Simulation summary

At the r²SCAN level, Ag3Ga2AlSe6(105) surface (I-4) (top layer GaSe, then Se, AlSe, Ag, Se, Ag, GaSe, Se and AlSe, from the bulk band edges) shows a surface electron affinity χ of 4.7 eV. At the r2SCAN+rVV10 level, SrAl2Se4 (Cccm) shows an EFG Vzz (Sr) of 2.88 ×10²¹ V/m², a η of the EFG at Sr of 0.41, a Sr quadrupolar coupling magnitude of 21.2 MHz, a highest Sr NQR frequency of 3.49 MHz, an EFG Vzz (Al) of -0.85 ×10²¹ V/m² and a η of the EFG at Al of 0.30.